Computed values

alpha-LiGaO2 [R-3m] was studied in DFT-PBEsol, where its unit-cell volume (hexagonal axes) equals 106.3 Å³, its number of formula units Z equals 3 and its volume per atom equals 8.855 Å³.
Within PW91, AuPd [Pm3̄m, #221] is found to have a unit-cell volume (2 atoms) of 33.69 Å³ and a volume per atom of 16.84 Å³.
Within SevenNet-0 (machine-learned potential), CuF₆Pb [P3̄, #147] is found to have a unit-cell volume (24 atoms) of 381.5 Å³.
Within MACE-MPA-0 (machine-learned potential), HfMg5 [P2/m] is found to have a unit-cell volume (6 atoms) of 133.5 Å³.
Within DFT-r2SCAN, tetragonal GeO₂ is found to have a unit-cell volume of 56.47 Å³ and a number of formula units Z of 2.
YCrF5 [P21/c] was studied in r2SCAN+U, where its unit-cell volume equals 479.1 Å³ and its number of atoms in the cell equals 28.
Within DFT-HSE06, AgRhS2 [R-3m] is found to have a unit-cell volume (hexagonal axes) of 231.5 Å³ and a number of atoms in the cell of 12.
Within AM05, KZnSb [P-6m2] is found to have a unit-cell volume (Z = 1) of 92.98 Å³.
Ag₂Au₅Cu [I4/mmm, #139] was studied in EAM (force field), where its unit-cell volume equals 260.2 Å³, its number of atoms in the cell equals 16 and its volume per atom equals 16.26 Å³.
Within r2SCAN+U, BaV4O9 [P2/c] is found to have a unit-cell volume of 336.6 Å³, a number of formula units Z of 2 and a volume per atom of 12.02 Å³.
BeCoZr₄ [I422, #97] was studied in DFT-r2SCAN, where its unit-cell volume (Z = 2) equals 216.2 Å³.
Ge₄Si₃Sn [P4̄3m, #215] was studied in DFT-r2SCAN, where its unit-cell volume equals 183.9 Å³ and its number of formula units Z equals 1.